Simulation summary

[PBEsol] KTaO3 (Pm-3m), at 6 GPa: unit-cell parameter a = 3.954 angstrom, density = 7.203 g/cm3, mean distance to the closest neighbouring atom = 2.141 angstrom, minimum distance from O to its nearest neighbors = 1.977 angstrom, longest O bond length in the first coordination shell = 1.977 angstrom, volumetric strain = -2.727 %; vs experimental value: KTaO3 (cubic perovskite, Pm-3m) at ambient pressure: a = 3.99 Å; KTaO3 (cubic, Pm-3m) at ambient pressure: density = 7.015 g/cm³ (single crystal)
[PBE] TmNiP (P63/mmc): formation energy per atom = -1.23 eV/atom